{"compound": "Li3Pu2S6Zr", "space_group": "C2/m, #12", "method": "r2SCAN meta-GGA", "calculated band gap of the insulating spin channel [eV]": 2.61}